In₃NiMg (No. 11)
functional: r²SCAN
Ni-3d N(E_F) per eV per Ni atom: 0.36
In-5s N(E_F) per eV per In atom: 0.070
In-5p N(E_F) per eV per In atom: 0.30

Sc3CoNi8 (R3m)
functional: r²SCAN
ρλ product along the least favorable axis: 17.6 ×10⁻¹⁶ Ω m²
charge-current spin polarization P_j: 5 %

VHf₂LiF₁₁ (No. 12)
functional: r2SCAN+U
ΔE_hull: 1 meV/atom
density ρ: 5.07 g/cc
SOC-corrected formation energy: -3.760 eV atom⁻¹

Pt₄Pd₄V (No. 139)
functional: r²SCAN
unscreened intraband plasma energy: 4.80 eV
lowest unscreened intraband plasma energy over electric-field directions: 4.53 eV
plasmonic FOM (−Re ε/Im ε) at 633 nm: 0.79
solar absorptivity of the opaque material: 24 %
visible light transmission (VLT) through a 10 nm film: 14 %
hyperbolic bandwidth: 0.00 eV

Sc8CoAg2 (C2/m)
functional: r²SCAN
Curie temp.: 103 K
MFA critical temperature T_c: 143 K
paramagnetic Curie–Weiss temperature: 143 K
spin-wave bandwidth: 141 meV

LuNaTe₂ (No. 166)
functional: r²SCAN
static dielectric constant ε_0: 13.7

rhombohedral RbTmO₂(0001)/rhombohedral BaSiF₆(11-20) junction
functional: r2SCAN+rVV10
work of separation (WoS): 0.21 J m⁻²
minimum distance across the interface d_min: 2.90 Å
interfacial dipole: -0.12 eV

Cu₁₄Ni₁₅TiH₁₆ (No. 1)
functional: r²SCAN
shear modulus G: 65 GPa
E: 175 GPa

Ti₃K₄S₁₄ (No. 15)
functional: r²SCAN
n(K 3p) per atom summed over filled states: 6.0
centroid of the occupied K 3p PDOS (E_VBM = 0): -13.42 eV
n(Ti 3d) per atom summed over filled states: 2.7
centroid of the occupied Ti 3d PDOS (E_VBM = 0): -2.37 eV
n(S 3p) per atom summed over filled states: 4.5
centroid of the occupied S 3p PDOS (E_VBM = 0): -2.81 eV

Ni3Sn (P63/mmc), +0.8% biaxial strain in the (10-10) plane
functional: r²SCAN
density of states N(E) averaged over approximately E_F ± 0.2 eV: 0.585 states/eV per atom
elastic strain energy: 1.653 meV/atom
mean in-plane stress σ_∥ (positive = tensile): 2.548 GPa

Rh₃BaGe₂ (No. 191)
functional: r²SCAN
remark: has imaginary modes
phonon ω_min (imaginary modes negative): -68 1/cm
largest phonon frequency in the Brillouin zone: 276 1/cm

tetragonal BaTiO₃(110)/cubic GaAs(110) junction
functional: r2SCAN+rVV10
work of separation (WoS): 1.16 J m⁻²
minimum distance across the interface d_min: 1.95 Å
interfacial dipole: -1.54 eV

Ga₂AuLa₃ (No. 123), (001) plane strained biaxially by -1.5%
functional: r²SCAN
remark: without LO-TO splitting
maximum zone-center phonon frequency (no LO-TO splitting): 138 1/cm

ordered Ta₀.₇₅Nb₀.₂₅ (No. 225)
functional: r²SCAN
σ_abs/V for a small spherical nanoparticle in water at λ = 400–700 nm: 17 μm²/μm³
σ_abs/V for a small spherical nanoparticle in water at λ = 700–1350 nm: 3.9 μm²/μm³

ordered Mg₀.₂Hg₀.₈S₀.₂Te₀.₈ (No. 119), pressurized to 6 GPa
functional: PBEsol
remark: without LO-TO splitting
maximum zone-center phonon frequency (no LO-TO splitting): 302 1/cm

crystalline Ta3HfN4 on amorphous HfO2 with 7 O/nm² between them
functional: r²SCAN
remark: a learned potential made the glass
separated-electrode WF: 5.615 eV